With r2SCAN+rVV10, we obtain for PbSnTe$_{2}$ in R$\bar{3}$m, #166 a mass-specific isochoric heat capacity at 298 K of 0.170 J/g·K. With r2SCAN, we obtain for WRuIrRh in Pmmm, #47 a formation energy from the elements of -0.24 eV per atom. With HSE06, we obtain for a Si atom occupying an As lattice site in xenotime-type ScAsO$_{4}$ (remark: further charges may be stable) a trap level E$_{t}$ − E$_{v}$ (1+/0) of 0.40 eV, a trap depth E$_{c}$ − E$_{t}$ (1+/0) of 5.60 eV, a trap level E$_{t}$ − E$_{v}$ (0/1-) of 1.00 eV and a trap depth E$_{c}$ − E$_{t}$ (0/1-) of 5.01 eV. With r2SCAN, we obtain for Na$_{3}$MnAs$_{2}$ in Ibam, #72 a g(E$_{F}$) of 0.22 per eV per atom. Calculations on Ta$_{2}$Se$_{9}$ in P$\bar{1}$, #2 with HSE06 yield a computed bandgap energy of 1.21 eV. With HSE06, we obtain for a chemically disordered alloy of InP$_{1-x}$N$_{x}$ (x = 0.033) in P6$_{3}$mc, #186 a computed band gap including spin-orbit coupling of 1.23 eV and a computed bowing parameter b of the energy gap of 6.51 eV. With r2SCAN+rVV10, we obtain for Si$_{76}$H$_{24}$ glass (at.%, density 2.129 g/cm³) (remark: a learned potential made the glass) an ion-clamped dielectric constant of 14.0 and a static dielectric constant (electronic + ionic) of 15.4. Calculations on Ca$_{2}$CoRhSn$_{4}$ in Amm2, #38 with r2SCAN yield a mean net atomic charge of Ca from Bader analysis of 1.36 e, a mean net atomic charge of Co from Bader analysis of -0.61 e, a mean net atomic charge of Rh from Bader analysis of -1.17 e and a mean net atomic charge of Sn from Bader analysis of -0.23 e.